r2SCAN+rVV10 predicts that Hf2NbIn in Fm-3m has a cell volume V of 325.0 Å³ and a number of atoms in the cell of 16.